Formula & Space group & System & Theory & Remark & Result \\
\hline
cubic CoTa & Pm$\bar{3}$m & - & PBEsol+DMFT & not the ground state & Sommerfeld coefficient γ 15.678 mJ/(mol K²) \\
orthorhombic Ca$_2$Ag$_7$ & Cmcm & - & r2SCAN & - & E_above_hull 0.0 meV per atom; cohesive energy 2.91 eV atom⁻¹; N(E$_F$) 0.34 per eV per atom; unrenormalized Sommerfeld coefficient γ$_0$ 7.20 mJ/(mol K²); crystal density 7.53 g/cm³ \\
trigonal AlSiCN & P3m1 & - & first-order quasi-harmonic phonons in HSE06 (with r²SCAN's k-mesh correction) & - & Reuss bulk modulus B$_R$ at 300 K (HSE06) 214.3 GPa; average linear CTE (300–1000 K, HSE06) 4.4 ×10⁻⁶ K⁻¹; average linear thermal expansion coefficient at 300 K (HSE06) 2.6 ×10⁻⁶ K⁻¹; HSE06 Grüneisen parameter γ at 300 K 0.75; heat capacity at constant pressure at 300 K by HSE06 56.8 J/(mol K); rate of pressure rise with temperature at constant volume (HSE06, 300 K) 1.69 MPa/K \\
cubic ScCoPtGa & F$\bar{4}$3m & (110) facet, 4.3 Å thick & PBEsol+DMFT & - & Sommerfeld coefficient γ 7.016 mJ/(mol K²) \\
tetragonal Ba$_4$Sb$_2$N & I4/mmm & - & r²SCAN+rVV10 & - & E_above_hull 85 meV per atom; cohesive energy 3.86 eV atom⁻¹; N(E$_F$) 0.45 per eV per atom; unrenormalized Sommerfeld coefficient γ$_0$ 7.35 mJ/(mol K²); crystal density 5.27 g/cm³; E$_{form}$ (SOC) -1.108 eV atom⁻¹ \\
rhombohedral SrPt$_2$Zn & R$\bar{3}$m & - & r2SCAN & - & E_above_hull 0.0 meV per atom; cohesive energy 4.52 eV atom⁻¹; N(E$_F$) 0.33 per eV per atom; unrenormalized Sommerfeld coefficient γ$_0$ 3.08 mJ/(mol K²); crystal density 11.88 g/cm³; E$_{form}$ (SOC) -0.828 eV atom⁻¹ \\
monoclinic RbAgSnTe$_3$ & P2$_1$/m & - & r²SCAN+rVV10 & - & E_above_hull 48 meV per atom; cohesive energy 2.96 eV atom⁻¹; N(E$_F$) 0.09 per eV per atom; unrenormalized Sommerfeld coefficient γ$_0$ 1.32 mJ/(mol K²); crystal density 5.67 g/cm³; E$_{form}$ (SOC) -0.464 eV atom⁻¹ \\
cubic HfFe$_4$Zn & F$\bar{4}$3m & - & PBEsol+DMFT & - & Sommerfeld coefficient γ 79.44 mJ/(mol K²) \\